Computed values

Formula & Space group & Method & Result \\
\hline
InSiS3 & P-31m & r2SCAN+rVV10, quasi-harmonic to first order & mean linear thermal expansion coefficient at room temperature from r2SCAN 11.2 10⁻⁶/K; mean linear CTE (300–1000 K, r2SCAN) 11.9 10⁻⁶/K; r2SCAN Grüneisen parameter γ at room temperature 0.53; (∂P/∂T)_V at room temperature (r2SCAN) 0.86 MPa/K; r2SCAN a-axis CTE at room temperature 8.3 10⁻⁶/K; α$_{b}$ (300 K, r2SCAN) 8.3 10⁻⁶/K \\
SrSmAl3O7 & Cmm2 & r2SCAN, quasi-harmonic to first order & mean linear thermal expansion coefficient at room temperature from r2SCAN 6.9 10⁻⁶/K; mean linear CTE (300–1000 K, r2SCAN) 8.2 10⁻⁶/K; r2SCAN Grüneisen parameter γ at room temperature 1.08; (∂P/∂T)_V at room temperature (r2SCAN) 2.40 MPa/K \\